Calculated properties

Ca2NiPd3Sb4 (P-4m2, no. 115) by DFT-r2SCAN => ρ × λ (worst axis) 25.5 ×10⁻¹⁶ Ω m²
RaSi6ON8 (Imm2, no. 44) by DFT-r2SCAN => mean atoms-in-molecules (AIM) basin volume for Ra 28.3 Å^3, mean atoms-in-molecules (AIM) basin volume for Si 3.1 Å^3, mean atoms-in-molecules (AIM) basin volume for O 13.8 Å^3, mean atoms-in-molecules (AIM) basin volume for N 16.4 Å^3
TiMo6 (Fmmm), (100) surface, 7.8 Å film by HSEsol (remark: doubtful: it includes the strain energy of another functional's geometry) => E_surf 3.64 J m-2
Ti2TaZn6 (P6/mmm), neutral Ta-on-Zn antisite, 27-atom cell by r2SCAN+SOC => DOS within ~0.4 eV of EF 0.637 states/eV per atom
R-3m RbNdS2(0001)/P6_3/mmc WSe2(0001) heterojunction by r2SCAN+rVV10 with HSE06 band edges (remark: 4f levels left out) => ΔEv (film relative to the substrate) 0.77 eV, ΔEc (film relative to the substrate) 2.43 eV
Cu2BS3 (Cmc2_1, no. 36) by DFT-r2SCAN (remark: metallic, and in good metals electrons carry most of the heat) => bulk/shear modulus ratio 2.88, longitudinal speed of sound 5.97 km/s, transverse elastic wave velocity vt 2.91 km/s, Debye velocity 3.27 km/s, TD 393 K, κL,min 1.1 W m-1 K-1
Sc6PdC4 (Cmcm) by DFT-r2SCAN => absorptive part ε2 of the interband dielectric function averaged from 800 to 2500 nm 16
CaLa2Mn3O9 (P-3c1, no. 165) by r2SCAN+U => average partial charge on calcium by Bader partitioning 1.62 e, average partial charge on lanthanum by Bader partitioning 2.16 e, average partial charge on manganese by Bader partitioning 1.87 e, average partial charge on oxygen by Bader partitioning -1.28 e
inverse perovskite Ca3SnO (110) by DFT-r2SCAN => surface ionisation energy 1.87 eV
Pt8CuGa2 (C2/m, no. 12) by DFT-r2SCAN => volume-normalised absorption cross-section of a small spherical particle in water over 400–700 nm 16 μm²/μm³, volume-normalised absorption cross-section of a small spherical particle in water over 700–1350 nm 3.4 μm²/μm³
Ag2B2TeS2Se (C2, no. 5), under biaxial strain of +3.6% in the (001) plane, other dimensions fixed by DFT-r2SCAN => wavenumber of the lowest-lying optical phonon at the Brillouin zone centre (negative if imaginary) 29.68 cm^-1, average high-frequency dielectric constant 8.222, static refractive index n(0) averaged over directions 2.867
ZnIn2TeSe3 (P1, no. 1), Te monovacancy, under the most favorable growth conditions for the defect by r2SCAN+rVV10 with HSE06 band edges => ΔHf (EF = E_VBM + Eg/2) 1.55 eV
C14 TaCo2 (P63/mmc), +3.6% biaxial strain in the (10-10) plane by DFT-r2SCAN => c 7.984 Å, theoretical density 12.82 g/cm³, average nearest-neighbour interatomic distance 2.462 Å, minimum first-shell distance around Co 2.321 Å, first-shell Co bond distance (max.) 2.453 Å, out-of-plane strain normal to (10-10) -2.637 % [lab value: unstrained TaCo2 (α, MgZn2 type, P63/mmc): a = 4.797, c = 7.827 Å (X-ray diffraction), density = 12.73 g/cm³ (X-ray density, X-ray diffraction)]
X1-Lu2SiO5 by DFT-r2SCAN => highest polar LO phonon frequency 1052 cm^-1
YRuRhB2 (I-4m2) by DFT-r2SCAN => volume-normalised absorption cross-section of a small spherical particle in water over 400–700 nm 16 μm²/μm³, volume-normalised absorption cross-section of a small spherical particle in water over 700–1350 nm 8.1 μm²/μm³
Ba5YS6 (C2/m, no. 12) by r2SCAN+rVV10 => volume 30.0 Å^3/atom